First-principles data

PdSe2S4Br2 (P-1) by r²SCAN+rVV10 → calculated least direct gap 1.32 eV
MnAgAu (#107) by r2SCAN meta-GGA → magnetisation 0.98 T, spin polarisation at Fermi level -19 %
TlScSiSeS₃ (#19) by HSE06 hybrid DFT → calculated least direct gap 2.95 eV, calculated band gap with spin-orbit coupling 2.63 eV
ScRuZn₂ (#139) by PET-OMAD-S (machine-learned potential) → elastic constant C44 94.80 GPa, Poisson's ratio (Hill average) 0.327
Au₅Ge₂Sb₂ (#12) by r2SCAN meta-GGA → mean Bader basin volume (Au) 24.0 Å³, mean Bader basin volume (Ge) 17.6 Å³, mean Bader basin volume (Sb) 24.2 Å³
orthorhombic GeS (#62) by r²SCAN+D4 → calculated band gap 1.3 eV; vs experiment: band gap 1.8 eV (orthorhombic)
Y₅NiS₄ (#12) by r2SCAN meta-GGA → permittivity at 633 nm (ε1) -1.8, permittivity at 633 nm (ε2) 7.8
LiPd2In (Fm-3m) by SevenNet-l3i5 (machine-learned potential) → volume 16 Å³/atom
La₅NbN₆ (#12) by r2SCAN meta-GGA → mean Bader basin volume (La) 19.8 Å³, mean Bader basin volume (Nb) 11.3 Å³, mean Bader basin volume (N) 14.7 Å³
schafarzikite-type ZnSb₂O₄ by HSE06 hybrid DFT → calculated band gap 3.6 eV
Sr₂Al₃ (#43) by r2SCAN meta-GGA → wavelength (dip in reflectance) 400 nm, reflectance (dip in reflectance) 50 %
ScPd₂In₄ (#123) by r2SCAN meta-GGA → bulk modulus 94 GPa
CdSO₄·H₂O (#14) by r2SCAN meta-GGA → mean on site force constant (Cd) 138 N/m, mean on site force constant (H) 245 N/m, mean on site force constant (S) 1211 N/m, mean on site force constant (O) 393 N/m
CsCd₂ (#74) by PET-OMat-S (machine-learned potential) → shear modulus (Hill average) 2.59 GPa, Young's modulus (Hill average) 7.20 GPa, Poisson's ratio (Hill average) 0.390, longitudinal speed of sound in a polycrystal 1.708 km/s, transverse speed of sound in a polycrystal 0.725 km/s, elastic Debye temperature 71.24 K
Ba₂SrGa₂As₄ (#12), at 600 K by r²SCAN+rVV10 → median speed (heat carriers along the best direction) 1.3 km/s, median lifetime (heat carriers along the best direction) 3.6 ps
ordered Cd₀.₂₅Zn₀.₇₅O (#115) by r2SCAN meta-GGA → lowest optical phonon at the zone centre (negative if imaginary) 64.32 cm⁻¹, mean lattice thermal conductivity at 300 K 15.62 W/(m K), lattice thermal conductivity across the c axis at 300 K 19.12 W/(m K), mean lattice thermal conductivity at 300 K with a single isotope of each element 16.62 W/(m K)
WOBr4 (I4), Br on O's site by r²SCAN+rVV10 with HSE06 band edges → unpaired electrons (charge +1) 0.00, unpaired electrons (charge 0) 1
Be₃Mn₄Si₃O₁₂Te (#218) by r²SCAN+U → field gradient's asymmetry (Si) 0.00, field gradient Vzz (O) -4.77 ×10²¹ V/m², field gradient's asymmetry (O) 0.96, quadrupole coupling size (O) 2.95 MHz, highest NQR line (O) 0.786 MHz, field gradient Vzz (Te) 0.017 ×10²¹ V/m²
Sc₃MnAl₃Si₂ (#157), neutral point defect Va_{Sc}, 27-atom cell, from the pure elements by GAM (remark: not the ground state; doubtful: it includes the strain energy of another functional's geometry) → formation energy 4.2 eV
Mg₃HfTi₂Ag₆ (#65), -2% uniaxial strain along [100] by r2SCAN meta-GGA → density of states within about 0.4 eV of the Fermi level 0.559 states/eV per atom, spin polarisation near the Fermi level 19.34 %, largest spin moment on one atom 1.170 μB, energy relative to the unstrained cell 1.158 meV/atom, uniaxial stress, positive in tension -1.114 GPa
In₃SbSe₆ (#11) by r²SCAN+rVV10 → energy above hull 50 meV/atom, cohesive energy 3.23 eV/atom, density 6.05 g/cm³, formation energy with spin-orbit coupling -0.530 eV/atom
AlPO₄ (#82) by DFT (PBEsol) → formation energy -2.7 eV/atom; vs experiment: AlPO4 (phase not stated): formation enthalpy -1733.8 kJ/mol (single crystal, 298 K)
Ti₅Ru₃(110) surface (#123), 6.5 Å film by SOGGA → calculated band gap 0.0 eV
Sr₄ZnAu (#123) by r2SCAN meta-GGA → volume 38 Å³/atom